DFT results

- HfPtVS6 (space group P312): v2-sregTM (remark: another spin order may be lower) total magnetic moment per formula unit 1.00 μB
- WC-type TaC: DFT (r2SCAN) (remark: the magnetic order is undecided) net moment 0.00 μB/formula unit